Computed values

Within r2SCAN+rVV10, Ba2CuTcO5 in Pmmm, no. 47 is found to have a net moment of 0.00 μB/formula unit.
Within r2SCAN, Na4AuPb in Fmmm, no. 69 is found to have a total magnetic moment per formula unit of 0.00 μB.